DFT results

Task: estimate the HSE06 + SOC result for CaRh2Ge2 [I4/mmm].
Answer: undoped Seebeck coefficient at 300 K in the density-of-states scattering model 1 μV K⁻¹, undoped Seebeck coefficient at 600 K in the density-of-states scattering model 2 μV K⁻¹ and undoped Seebeck coefficient at 900 K in the density-of-states scattering model 3 μV K⁻¹

Task: estimate the r²SCAN + SOC result for TmRh3C [Pm-3m] (remark: The undoped crystal's own electrons and holes change the coefficient by 10 μV/K or more up to 10²⁰ per cm³ at 300 K, up to 10²¹ at 600 K and up to 10²¹ at 900 K, and the second set's often at heavier doping and lower temperature too. Those values, of which some even have their sign reversed, hang on the overlap, and on giving electrons and holes the same relaxation time. r2SCAN can close a real gap. In the DFT code and without spin-orbit coupling, HSE06 gives these bands no gap).
Answer: undoped Seebeck coefficient at 300 K in the density-of-states scattering model 20 μV K⁻¹, undoped Seebeck coefficient at 600 K in the density-of-states scattering model 36 μV K⁻¹ and undoped Seebeck coefficient at 900 K in the density-of-states scattering model 25 μV K⁻¹

Q: What does HSE06 + SOC give for ScIrSi [No. 62]?
A: The undoped Seebeck coefficient at 300 K in the density-of-states scattering model is 14 μV K⁻¹, the undoped Seebeck coefficient at 600 K in the density-of-states scattering model is 24 μV K⁻¹ and the undoped Seebeck coefficient at 900 K in the density-of-states scattering model is 22 μV K⁻¹.

Task: estimate the r²SCAN + SOC result for Ca2MgSb2 [No. 36] (remark: The undoped crystal's own electrons and holes change the coefficient by 10 μV/K or more up to 10¹⁸ per cm³ at 900 K, and the second set's often at heavier doping and lower temperature too. Those values hang on the gap, and on giving electrons and holes the same relaxation time. r2SCAN usually makes a gap too narrow. HSE06 gives these bands a gap of 0.85 eV).
Answer: undoped Seebeck coefficient at 900 K in the density-of-states scattering model -112 μV K⁻¹

Task: estimate the r²SCAN + SOC result for 6R-PbI2 [R-3m].
Answer: undoped Seebeck coefficient at 900 K in the density-of-states scattering model -692 μV K⁻¹

Q: What does r²SCAN + SOC give for HgCdSeS [No. 160] (remark: The undoped crystal's own electrons and holes change the coefficient by 10 μV/K or more up to 10¹⁸ per cm³ at 300 K, up to 10¹⁹ at 600 K and up to 10²⁰ at 900 K, and the second set's often at heavier doping and lower temperature too. Those values, of which some even have their sign reversed, hang on the gap, and on giving electrons and holes the same relaxation time. r2SCAN usually makes a gap too narrow. HSE06 gives these bands a gap of 0.58 eV)?
A: The undoped Seebeck coefficient at 300 K in the density-of-states scattering model is -205 μV K⁻¹, the undoped Seebeck coefficient at 600 K in the density-of-states scattering model is -101 μV K⁻¹ and the undoped Seebeck coefficient at 900 K in the density-of-states scattering model is -73 μV K⁻¹.

Task: estimate the r²SCAN + SOC result for In7GeIrO8 [No. 216] (remark: The undoped crystal's own electrons and holes change the coefficient by 10 μV/K or more up to 10¹⁸ per cm³ at 600 K and up to 10²⁰ at 900 K, and the second set's often at heavier doping and lower temperature too. Those values, of which some even have their sign reversed, hang on the gap, and on giving electrons and holes the same relaxation time. r2SCAN usually makes a gap too narrow. HSE06 gives these bands a gap of 1.29 eV; The holes are so heavy that they may hop rather than move in bands, which the calculation assumes).
Answer: undoped Seebeck coefficient at 600 K in the density-of-states scattering model -464 μV K⁻¹ and undoped Seebeck coefficient at 900 K in the density-of-states scattering model -280 μV K⁻¹

Q: What does r²SCAN + SOC give for Si2BAs [I-42d] (remark: The undoped crystal's own electrons and holes change the coefficient by 10 μV/K or more up to 10¹⁸ per cm³ at 300 K, up to 10¹⁹ at 600 K and up to 10²⁰ at 900 K, and the second set's often at heavier doping and lower temperature too. Those values hang on the gap, and on giving electrons and holes the same relaxation time. r2SCAN usually makes a gap too narrow. HSE06 gives these bands a gap of 0.58 eV)?
A: The undoped Seebeck coefficient at 300 K in the density-of-states scattering model is 18 μV K⁻¹, the undoped Seebeck coefficient at 600 K in the density-of-states scattering model is -52 μV K⁻¹ and the undoped Seebeck coefficient at 900 K in the density-of-states scattering model is -64 μV K⁻¹.

Task: estimate the r²SCAN + SOC result for SnS2 [No. 166].
Answer: undoped Seebeck coefficient at 900 K in the density-of-states scattering model -872 μV K⁻¹

Q: What does r²SCAN + SOC give for Ag2HgGeTe3S [No. 8] (remark: The undoped crystal's own electrons and holes change the coefficient by 10 μV/K or more up to 10¹⁹ per cm³ at 600 K and up to 10²⁰ at 900 K, and the second set's often at heavier doping and lower temperature too. Those values, of which some even have their sign reversed, hang on the gap, and on giving electrons and holes the same relaxation time. r2SCAN usually makes a gap too narrow. HSE06 gives these bands a gap of 0.62 eV)?
A: The undoped Seebeck coefficient at 300 K in the density-of-states scattering model is -313 μV K⁻¹, the undoped Seebeck coefficient at 600 K in the density-of-states scattering model is -203 μV K⁻¹ and the undoped Seebeck coefficient at 900 K in the density-of-states scattering model is -162 μV K⁻¹.

Task: estimate the r²SCAN + SOC result for Cu2Ga2TeS3 [No. 5] (remark: The undoped crystal's own electrons and holes change the coefficient by 10 μV/K or more up to 10¹⁸ per cm³ at 900 K, and the second set's often at heavier doping and lower temperature too. Those values hang on the gap, and on giving electrons and holes the same relaxation time. r2SCAN usually makes a gap too narrow. HSE06 gives these bands a gap of 1.74 eV).
Answer: undoped Seebeck coefficient at 600 K in the density-of-states scattering model -808 μV K⁻¹ and undoped Seebeck coefficient at 900 K in the density-of-states scattering model -529 μV K⁻¹

Q: What does HSE06 + SOC give for CuScHfSe4 [Imma]?
A: The undoped Seebeck coefficient at 300 K in the density-of-states scattering model is -514 μV K⁻¹, the undoped Seebeck coefficient at 600 K in the density-of-states scattering model is -301 μV K⁻¹ and the undoped Seebeck coefficient at 900 K in the density-of-states scattering model is -213 μV K⁻¹.